DFT results

Calculations on CdSiN2 (I-42d, #122) (at 300 kelvin) with r²SCAN yield a third- to second-order force ratio F3/F2 in percent at classical thermal displacements of 13, a four-phonon scattering as a percentage of all scattering of heat-carrying phonons of 5 and a coherences' conductivity κC as a percentage of total lattice thermal conductivity of 1.
Calculations on Ba2CaIn2As4 (C2/m) (at 300 K) with r²SCAN+rVV10 yield a third- to second-order force ratio F3/F2 in percent at classical thermal displacements of 21, a four-phonon scattering as a percentage of all scattering of heat-carrying phonons of 7 and a coherences' conductivity κC as a percentage of total lattice thermal conductivity of 7.
Calculations on Sr3DyRhO6 (R-3c) (at 600 K) with r²SCAN yield a third- to second-order force ratio F3/F2 in percent at classical thermal displacements of 21, a four-phonon scattering as a percentage of all scattering of heat-carrying phonons of 9 and a coherences' conductivity κC as a percentage of total lattice thermal conductivity of 19.
Calculations on RuSbO4 (P2_1/c, #14) (at 600 kelvin) with r²SCAN yield a third- to second-order force ratio F3/F2 in percent at classical thermal displacements of 18, a four-phonon scattering as a percentage of all scattering of heat-carrying phonons of 7 and a coherences' conductivity κC as a percentage of total lattice thermal conductivity of 2.
Calculations on Sr3BN3 (P4/mmm, #123) (at 300 kelvin) with r²SCAN yield a third- to second-order force ratio F3/F2 in percent at classical thermal displacements of 17, a four-phonon scattering as a percentage of all scattering of heat-carrying phonons of 14 and a coherences' conductivity κC as a percentage of total lattice thermal conductivity of 3.
With r²SCAN, we obtain for monoclinic CuF2 (at 300 kelvin) a third- to second-order force ratio F3/F2 in percent at classical thermal displacements of 21, a four-phonon scattering as a percentage of all scattering of heat-carrying phonons of 13 and a coherences' conductivity κC as a percentage of total lattice thermal conductivity of 5.
Calculations on CrWO4 (chromium tungsten oxide) (Cmmm, #65) (at 600 kelvin) with r²SCAN+U yield a third- to second-order force ratio F3/F2 in percent at classical thermal displacements of 18, a four-phonon scattering as a percentage of all scattering of heat-carrying phonons of 7 and a coherences' conductivity κC as a percentage of total lattice thermal conductivity of 2.
Calculations on Y2BiO2 (I4/mmm) (at 300 K) with r²SCAN yield a third- to second-order force ratio F3/F2 in percent at classical thermal displacements of 14, a four-phonon scattering as a percentage of all scattering of heat-carrying phonons of 12 and a coherences' conductivity κC as a percentage of total lattice thermal conductivity of 3.
Calculations on fluorite-type CoSi2 (Fm-3m, #225) (at 600 kelvin) with r²SCAN yield a third- to second-order force ratio F3/F2 in percent at classical thermal displacements of 24, a four-phonon scattering as a percentage of all scattering of heat-carrying phonons of 10 and a coherences' conductivity κC as a percentage of total lattice thermal conductivity of 3.
With r²SCAN, we obtain for Ca2CuO2F2 (I4/mmm) (at 600 K) a third- to second-order force ratio F3/F2 in percent at classical thermal displacements of 26, a four-phonon scattering as a percentage of all scattering of heat-carrying phonons of 20 and a coherences' conductivity κC as a percentage of total lattice thermal conductivity of 19.
Calculations on Sr2NiRhO6 (I4/m) (at 300 K) with r²SCAN+U yield a third- to second-order force ratio F3/F2 in percent at classical thermal displacements of 17, a four-phonon scattering as a percentage of all scattering of heat-carrying phonons of 20 and a coherences' conductivity κC as a percentage of total lattice thermal conductivity of 19.
With r²SCAN+rVV10, we obtain for GdPdBi (F-43m) (at 300 K) a third- to second-order force ratio F3/F2 in percent at classical thermal displacements of 17, a four-phonon scattering as a percentage of all scattering of heat-carrying phonons of 9 and a coherences' conductivity κC as a percentage of total lattice thermal conductivity of 1.
With r²SCAN+U, we obtain for Sr8Fe2Ru2O13 (C2/m) (at 600 K) a third- to second-order force ratio F3/F2 in percent at classical thermal displacements of 24, a four-phonon scattering as a percentage of all scattering of heat-carrying phonons of 10 and a coherences' conductivity κC as a percentage of total lattice thermal conductivity of 29.
With r²SCAN+U, we obtain for calcite-type VBO3 (R-3c) (at 300 K) a third- to second-order force ratio F3/F2 in percent at classical thermal displacements of 12, a four-phonon scattering as a percentage of all scattering of heat-carrying phonons of 3 and a coherences' conductivity κC as a percentage of total lattice thermal conductivity of 1.
Calculations on ZnIr2Se4 (Fd-3m) (at 600 K) with r²SCAN yield a third- to second-order force ratio F3/F2 in percent at classical thermal displacements of 20, a four-phonon scattering as a percentage of all scattering of heat-carrying phonons of 8 and a coherences' conductivity κC as a percentage of total lattice thermal conductivity of 2.
With r²SCAN+rVV10, we obtain for ZnIn2SeS3 (P1, #1) (at 600 kelvin) a third- to second-order force ratio F3/F2 in percent at classical thermal displacements of 27, a four-phonon scattering as a percentage of all scattering of heat-carrying phonons of 17 and a coherences' conductivity κC as a percentage of total lattice thermal conductivity of 3.
Calculations on Hf2TiNi2Rh2As4 (Pm) (at 600 K) with r²SCAN yield a third- to second-order force ratio F3/F2 in percent at classical thermal displacements of 26, a four-phonon scattering as a percentage of all scattering of heat-carrying phonons of 7 and a coherences' conductivity κC as a percentage of total lattice thermal conductivity of 10.
Calculations on beta-MoSi2 (P6222) (at 600 K) with r²SCAN yield a third- to second-order force ratio F3/F2 in percent at classical thermal displacements of 16, a four-phonon scattering as a percentage of all scattering of heat-carrying phonons of 7 and a coherences' conductivity κC as a percentage of total lattice thermal conductivity of 4.
Calculations on Mn3Ga2O8 (manganese gallium oxide) (C2/m, #12) (at 600 kelvin) with r²SCAN+U yield a third- to second-order force ratio F3/F2 in percent at classical thermal displacements of 21, a four-phonon scattering as a percentage of all scattering of heat-carrying phonons of 13 and a coherences' conductivity κC as a percentage of total lattice thermal conductivity of 12.
Calculations on Ba2PtSe (barium platinum selenide) (R-3m, #166) (at 600 kelvin) with r²SCAN+rVV10 yield a third- to second-order force ratio F3/F2 in percent at classical thermal displacements of 29, a four-phonon scattering as a percentage of all scattering of heat-carrying phonons of 17 and a coherences' conductivity κC as a percentage of total lattice thermal conductivity of 6.
Calculations on CsB3O5 (P2_12_12_1, #19) (at 300 kelvin) with r²SCAN yield a third- to second-order force ratio F3/F2 in percent at classical thermal displacements of 11.
Calculations on Ni5O8 (C2/m) (at 300 K) with r²SCAN+U yield a third- to second-order force ratio F3/F2 in percent at classical thermal displacements of 13, a four-phonon scattering as a percentage of all scattering of heat-carrying phonons of 3 and a coherences' conductivity κC as a percentage of total lattice thermal conductivity of 1.
Calculations on Cu2CdIn2Se5 (copper cadmium indium selenide) (Cm, #8) (at 300 kelvin) with r²SCAN+rVV10 yield a third- to second-order force ratio F3/F2 in percent at classical thermal displacements of 23, a four-phonon scattering as a percentage of all scattering of heat-carrying phonons of 24 and a coherences' conductivity κC as a percentage of total lattice thermal conductivity of 3.
With r²SCAN+rVV10, we obtain for TeSe (P1) (at 600 K) a third- to second-order force ratio F3/F2 in percent at classical thermal displacements of 29, a four-phonon scattering as a percentage of all scattering of heat-carrying phonons of 12 and a coherences' conductivity κC as a percentage of total lattice thermal conductivity of 13.
Calculations on MnCr2S4 (manganese chromium sulfide) (C2/m, #12) (at 600 kelvin) with r²SCAN yield a third- to second-order force ratio F3/F2 in percent at classical thermal displacements of 23, a four-phonon scattering as a percentage of all scattering of heat-carrying phonons of 15 and a coherences' conductivity κC as a percentage of total lattice thermal conductivity of 9.
With r²SCAN+U, we obtain for SrMn6O11 (strontium manganese oxide) (Cmc2_1, #36) (at 600 kelvin) a third- to second-order force ratio F3/F2 in percent at classical thermal displacements of 20, a four-phonon scattering as a percentage of all scattering of heat-carrying phonons of 11 and a coherences' conductivity κC as a percentage of total lattice thermal conductivity of 38.
Calculations on TiV2O6 (Cm) (at 300 K) with r²SCAN+U yield a third- to second-order force ratio F3/F2 in percent at classical thermal displacements of 15, a four-phonon scattering as a percentage of all scattering of heat-carrying phonons of 6 and a coherences' conductivity κC as a percentage of total lattice thermal conductivity of 5.
With r²SCAN, we obtain for Ca2B2O5 (P212121) (at 600 K) a third- to second-order force ratio F3/F2 in percent at classical thermal displacements of 19, a four-phonon scattering as a percentage of all scattering of heat-carrying phonons of 22 and a coherences' conductivity κC as a percentage of total lattice thermal conductivity of 37.
Calculations on La3Gd5O12 (lanthanum gadolinium oxide) (I2_12_12_1, #24) (at 300 kelvin) with r²SCAN yield a third- to second-order force ratio F3/F2 in percent at classical thermal displacements of 15, a four-phonon scattering as a percentage of all scattering of heat-carrying phonons of 3 and a coherences' conductivity κC as a percentage of total lattice thermal conductivity of 10.
With r²SCAN+U, we obtain for hausmannite (Mn3O4) (at 300 kelvin) a third- to second-order force ratio F3/F2 in percent at classical thermal displacements of 17, a four-phonon scattering as a percentage of all scattering of heat-carrying phonons of 5 and a coherences' conductivity κC as a percentage of total lattice thermal conductivity of 4.
With r²SCAN+rVV10, we obtain for Sr(H2PO2)2 (C2/c, #15) (at 300 kelvin) a third- to second-order force ratio F3/F2 in percent at classical thermal displacements of 16.
With r²SCAN+U, we obtain for Ca2V3O8 (calcium vanadium oxide) (C2/m, #12) (at 600 kelvin) a third- to second-order force ratio F3/F2 in percent at classical thermal displacements of 21, a four-phonon scattering as a percentage of all scattering of heat-carrying phonons of 9 and a coherences' conductivity κC as a percentage of total lattice thermal conductivity of 26.